DFT results

LDA run on Cu2SrBa3O6 [C2, monoclinic] (remark: doubtful: it includes the strain energy of another functional's geometry) finished: energy of mixing from Ba2CuO3 and Sr2CuO3 in the Immm structure = 18.81 meV/atom